Calculations on orthorhombic Hg3GeTe5 in C2221 (start: r²SCAN, carriers: electrons) with G0W0@r²SCAN, with spin-orbit coupling where it matters, averaged at 300 K, over all directions yield a mean effective mass of conduction electrons from one-shot GW of 0.09 mₑ.